Calculated properties

According to r2SCAN, F8Mg2SrZn [Cmmm, no. 65] has an electronic permittivity of 2.08, an ionic permittivity of 7.44, a refractive index of 1.44, a birefringence of 0.024, a reflectance below the gap of 0.033 and an electronic polarisability of 9.85 Å³ per formula unit.